1. triclinic HfGeSn2Se8 (P-1): rMS-RPBEl (remark: doubtful: the average over energy may be far from the value at the Fermi level itself, and can even change the other way) density of states within about 0.4 eV of the Fermi level 0.407 states/eV per atom
2. monazite europium orthophosphate, neutral O vacancy (V_O) (site 2 of 4), calculated in a cell of 24 atoms: PBEsol density of states within about 0.4 eV of the Fermi level 1.363 states/eV per atom, spin polarisation near the Fermi level 99.64 %, net spin moment of the cell 26 μB, largest spin moment on one atom 6.300 μB